La2ZrTaGe2 (Immm, No. 71) by PET-OMat-S (machine-learned potential) -> formation energy per atom -0.55 eV/atom
BeHgCdSe3 (Imm2) by hybrid DFT (HSE06) -> formation energy per atom -0.59 eV/atom